intermetallic TaPd12 (space group Im-3) was studied in DFT (r2SCAN), where its unit cell volume (Z = 2) equals 406.3 Å³ and its volume per atom equals 15.63 Å³. ottemannite Sn2S3 (space group Pnma) was studied in r²SCAN+rVV10, where its unit cell volume equals 475.0 Å³, its number of atoms in the cell equals 20 and its volume per atom equals 23.75 Å³. WMoGa2O8F2 (space group P-4m2) was studied in DFT-PBEsol, where its unit cell volume equals 184.0 Å³ and its number of formula units Z equals 1. rhombohedral TiBaO3 (space group R3m) was studied in MACE-MPA-0 (machine-learned potential), where its unit cell volume (hexagonal axes, Z = 3) equals 202.3 Å³. Within DFT (LDA), ZrSiO4 (space group Cmmm) is found to have a unit cell volume of 120.4 Å³, a number of atoms in the cell of 12 and a volume per atom of 10.03 Å³. Within DFT (r2SCAN), intermetallic CaAuSn (space group F-43m) is found to have a unit cell volume of 312.4 Å³, a number of atoms in the cell of 12 and a volume per atom of 26.03 Å³. Within DFT (LDA), intermetallic TiMo4 (space group I4/m) is found to have a unit cell volume (Z = 2) of 150.7 Å³. intermetallic TaAg8 (space group I4/mmm) was studied in SevenNet-0 (machine-learned potential), where its unit cell volume (18 atoms) equals 320.3 Å³. Zr2NiAs2 (space group P63/mmc) was studied in DFT (r2SCAN), where its unit cell volume (Z = 2) equals 175.2 Å³. CaSeO3 (space group R-3) was studied in r²SCAN+rVV10, where its unit cell volume (hexagonal axes) equals 458.4 Å³ and its number of atoms in the cell equals 30. Within r²SCAN+rVV10, NiGa2S4 (space group P-3m1) is found to have a unit cell volume (7 atoms) of 135.9 Å³ and a volume per atom of 19.42 Å³. intermetallic HfScIn (space group P4/nmm) was studied in rMS-RPBEl, where its unit cell volume (6 atoms) equals 142.2 Å³ and its volume per atom equals 23.70 Å³. indium tungsten oxide (In2WO6) (space group I-42m) was studied in MACE-MPA-0 (machine-learned potential), where its unit cell volume equals 244.8 Å³ and its number of atoms in the cell equals 18. chalcopyrite TlAgSe2 (space group I-42d) was studied in WC, where its unit cell volume (Z = 4) equals 469.6 Å³. Within Hartree-Fock, lutetium niobium oxide (LuNbO4) (space group Pban) is found to have a unit cell volume (Z = 2) of 145.0 Å³. Within DFT-PBE, ordered Mg0.25Hg0.5Zn0.25O (space group Pmmm) is found to have a unit cell volume (8 atoms) of 103.7 Å³ and a volume per atom of 12.97 Å³.